MgGaVO4 (space group P4122) by r²SCAN+U and HSE06 => ε_s 10